1. Mn2PF (R-3m, #166): PBEsol net moment m per formula unit 0.00 Bohr magnetons